Ga7Ge2H2Sb9 (space group Amm2) by r2SCAN meta-GGA → computed bandgap 0.59 eV
B32 lithium aluminide, at 15 gigapascals by GGA-PBEsol → computed bandgap 0.00 eV; vs measured: LiAl (NaTl type, Fd-3m) at ambient pressure: band gap 0 eV (metallic, no gap)